{"compound": "orthorhombic ordered Mg0.5Zn0.5O", "space_group": "Pmc21", "system": "zinc vacancy (V_Zn), in the growth that favours it most", "method": "r2SCAN with HSE06 band edges", "remark": "further charges may be stable", "defect formation energy at the valence band maximum (q = -1) [eV]": 5.80, "defect formation energy at the valence band maximum (q = -2) [eV]": 8.13}
{"compound": "cubic ordered Ga0.25Al0.75P", "space_group": "P-43m", "system": "hydrogen in an interstitial position (H_i), in the growth that favours it most", "method": "r2SCAN with HSE06 band edges", "defect formation energy at the valence band maximum (q = +1) [eV]": 0.91, "defect formation energy at the valence band maximum (q = 0) [eV]": 2.75, "defect formation energy at the valence band maximum (q = -1) [eV]": 3.57}
{"compound": "cubic ordered GaSb0.25As0.75", "space_group": "P-43m", "system": "vanadium on the gallium site, in the growth that favours it most", "method": "r2SCAN+rVV10 with HSE06 band edges", "defect formation energy at the valence band maximum (q = +1) [eV]": 1.90, "defect formation energy at the valence band maximum (q = 0) [eV]": 1.38, "defect formation energy at the valence band maximum (q = -1) [eV]": 2.27, "defect formation energy at the valence band maximum (q = -2) [eV]": 3.96}
{"compound": "trigonal HgTe", "space_group": "P3221", "system": "silver on the mercury site (Ag_Hg), in the growth that favours it most", "method": "r2SCAN+rVV10 with HSE06 band edges", "defect formation energy at the valence band maximum (q = 0) [eV]": 0.51, "defect formation energy at the valence band maximum (q = -1) [eV]": 0.52}